tetragonal Mo2VO6 [#136] by DFT (r2SCAN) => computed band gap 0.0 eV
LiGaTiS4 [I-4] by DD-r2SCANH with spin-orbit coupling => computed band gap 2.9 eV
rhombohedral B2AsSb [#160], under 8 GPa by DFT (PBE) => mean electron mass 0.29 m_e
lacunar spinel GeV4S8 by DFT (r2SCAN) => density 3.77 g/cm³, energy above competing phases 3 meV/atom, cohesive energy 4.59 eV/atom; vs observed: density 3.932 g/cm³ (cubic, calculated from X-ray cell)
stannite SnMnCu2S4 [#121] by DFT (PBE) => energy of formation -0.4 eV/atom
hexagonal BePt3Zr3Si2 [#189], without spin polarization by DFT (r2SCAN) => energy of formation -1.1 eV/atom
Pa2RuSb4 [P-4m2] by DFT (PBE) => density 9.82 g/cm³, energy above competing phases 36 meV/atom, cohesive energy 4.98 eV/atom, states at Fermi level 0.80 per eV per atom
rhombohedral Bi3Cd4Li [#166] by DFT (r2SCAN) => energy of formation -0.1 eV/atom
CrTiF6 [I4/mmm] by the filling of voids (a learned potential's choice of filling) => K atoms taken up per formula unit 1
CsRh2Bi2 [I4/mmm] by r2SCAN, from the Fermi surface => mean plasma frequency 3.05 eV
VCrBr6, sheet by WC => work function 5.7 eV
cubic Nb [#229], under uniaxial strain of -1% in the [110] direction by DFT (PBE) => density of states within about 0.2 eV of the Fermi level 1.533 states/eV per atom, mean Fermi velocity 5.526 10⁵ m/s